Calculated properties

| crystal | symmetry | method | result |
|---|---|---|---|
| monoclinic Mg3SeS2 | Cc, monoclinic | DD-RSH-CAM with spin-orbit coupling | calculated VBM–CBM gap 5.02 eV |
| rhombohedral UPa3Na3N8 | R-3m, rhombohedral | r²SCAN | ⟨V_Bader⟩(Na) 9.4 Å3; ⟨V_Bader⟩(Pa) 17.9 Å3; ⟨V_Bader⟩(U) 15.9 Å3; ⟨V_Bader⟩(N) 18.3 Å3 |